DFT results

Within DFT (r2SCAN), the (210) face of ZrSb (P213, #198) is found to have a work function of 4.27 eV.
The (110) face of Ba4Si23 (Pm-3n, #223) (half a plane of BaSi termination above Si) was studied in DFT (r2SCAN), where its work function equals 3.68 eV.